| formula | space group | observed | theory | remark | result |
|---|---|---|---|---|---|
| Ba$_{2}$HfN$_{4}$Ti | P4mm | - | DFT-HSE06 | - | high-frequency relative permittivity 6.36; refractive index (RI) 2.52; refractive index anisotropy (Δn) 0.068; sub-bandgap reflectance 0.187; electronic contribution to the polarizability 20.7 Å³ per formula unit |
| Ba$_{3}$SeTe$_{2}$ | P$\bar{3}$m1 | - | r2SCAN and r2SCAN+rVV10 | - | high-frequency relative permittivity 5.23; ionic part of the relative permittivity 6.28; refractive index (RI) 2.29; refractive index anisotropy (Δn) 0.004; sub-bandgap reflectance 0.153; electronic contribution to the polarizability 34.1 Å³ per formula unit |
| O$_{6}$PSr$_{3}$ | Cmc2$_{1}$ | - | DFT-HSE06 | - | high-frequency relative permittivity 4.64; refractive index (RI) 2.15; refractive index anisotropy (Δn) 1.297; sub-bandgap reflectance 0.134; electronic contribution to the polarizability 21.0 Å³ per formula unit |
| AlCu$_{4}$Ga$_{3}$Se$_{8}$ | P1 | - | DFT-r2SCAN | - | high-frequency relative permittivity 8.77; ionic part of the relative permittivity 2.25; refractive index (RI) 2.96; refractive index anisotropy (Δn) 0.009; sub-bandgap reflectance 0.245; electronic contribution to the polarizability 60.0 Å³ per formula unit |
| ZnMnF6 | R-3 | - | r2SCAN+U and HSE06 | - | high-frequency relative permittivity 2.71; ionic part of the relative permittivity 3.80; refractive index (RI) 1.65; refractive index anisotropy (Δn) 0.023; sub-bandgap reflectance 0.060; electronic contribution to the polarizability 8.12 Å³ per formula unit |
| GeSi$_{2}$Sn | I$\bar{4}$2d | - | DFT-HSE06 | - | high-frequency relative permittivity 13.4; refractive index (RI) 3.66; refractive index anisotropy (Δn) 0.016; sub-bandgap reflectance 0.326; electronic contribution to the polarizability 18.5 Å³ per formula unit |
| LuO$_{3}$V | Pnma | - | DFT-HSE06 | - | high-frequency relative permittivity 4.70; refractive index (RI) 2.17; refractive index anisotropy (Δn) 0.054; sub-bandgap reflectance 0.136; electronic contribution to the polarizability 7.21 Å³ per formula unit |
| K$_{3}$TaF$_{8}$ (potassium octafluorotantalate) | P6$_{3}$mc | - | DFT-HSE06 | - | high-frequency relative permittivity 2.07; refractive index (RI) 1.44; refractive index anisotropy (Δn) 0.004; sub-bandgap reflectance 0.033; electronic contribution to the polarizability 11.5 Å³ per formula unit |
| AgO$_{8}$P$_{3}$ | C2/m | - | DFT-HSE06 | - | high-frequency relative permittivity 2.75; refractive index (RI) 1.66; refractive index anisotropy (Δn) 0.062; sub-bandgap reflectance 0.061; electronic contribution to the polarizability 12.5 Å³ per formula unit |
| LiTaO$_{3}$ (lithium tantalate) | Cmcm | LiTaO3 (R3c): electronic permittivity 4.497 (single crystal, in the basal plane, 300 K, polarized infrared reflectivity), refractive index 2.176 (single crystal, n0), size of the birefringence 0.006 (single crystal, at 589 nm) | DFT-r2SCAN | has imaginary modes | high-frequency relative permittivity 4.91; refractive index (RI) 2.21; refractive index anisotropy (Δn) 0.039; sub-bandgap reflectance 0.143; electronic contribution to the polarizability 7.31 Å³ per formula unit; highest LO frequency of the IR-active modes 875 cm⁻¹ |
| Ca$_{3}$Cl$_{2}$Fe$_{2}$O$_{5}$ | I4/mmm | - | r2SCAN+U+rVV10 and HSE06 | has imaginary modes | high-frequency relative permittivity 4.15; refractive index (RI) 2.04; refractive index anisotropy (Δn) 0.092; sub-bandgap reflectance 0.117; electronic contribution to the polarizability 20.8 Å³ per formula unit; highest LO frequency of the IR-active modes 819 cm⁻¹ |
| 12R-F$_{6}$FeLiRb$_{2}$ | - | - | r2SCAN+U and HSE06 | - | high-frequency relative permittivity 2.22; ionic part of the relative permittivity 5.70; refractive index (RI) 1.49; refractive index anisotropy (Δn) 0.003; sub-bandgap reflectance 0.039; electronic contribution to the polarizability 9.81 Å³ per formula unit |
| Sr2MnO3F | P4/nmm | - | DFT-HSE06 | - | high-frequency relative permittivity 3.65; refractive index (RI) 1.91; refractive index anisotropy (Δn) 0.170; sub-bandgap reflectance 0.098; electronic contribution to the polarizability 10.8 Å³ per formula unit |
| LuScO$_{3}$ (lutetium scandate) | P6$_{3}$cm | - | PBE0 | - | high-frequency relative permittivity 3.75; minimum optical phonon frequency at q = 0 64 cm⁻¹; highest zone-centre vibrational frequency including the LO shift 718 cm⁻¹ |
| O1-CoO2 | P-3m1 | - | r2SCAN+U+rVV10 and HSE06 | - | high-frequency relative permittivity 8.28; ionic part of the relative permittivity 3.52; refractive index (RI) 2.88; refractive index anisotropy (Δn) 1.462; sub-bandgap reflectance 0.235; electronic contribution to the polarizability 5.00 Å³ per formula unit |
| CrMn$_{5}$O$_{12}$ | C2/m | - | DFT-HSE06 | - | high-frequency relative permittivity 6.45; refractive index (RI) 2.54; refractive index anisotropy (Δn) 1.110; sub-bandgap reflectance 0.189; electronic contribution to the polarizability 29.0 Å³ per formula unit |